Crystal & Symmetry & System & Theory & Result \\
\hline
Cd24 Ge1 Mg5 Se30 & C2 & - & HSEsol & theoretical bandgap 1.04 eV \\
BaZn2Ga6 & P4/mmm & - & r²SCAN & unscreened Drude plasma energy 7.14 eV; lowest principal unscreened plasma frequency 3.30 eV; first (lowest) plasmon energy 12.24 eV; negative of the ratio of the real to the imaginary part of the permittivity at 633 nm 0.33; solar-weighted absorptance of an optically thick sample 24 %; visible light transmittance of a 10 nm film 13 % \\
C2 V2 W1 & R$\bar{3}$m & - & GGA-PBEsol & E$_{form}$ -0.31 eV per atom \\
C1 Mg1 Ni3 & Pm$\bar{3}$m & neutral missing Ni atom, Ni-rich & r²SCAN & formation energy 0.73 eV \\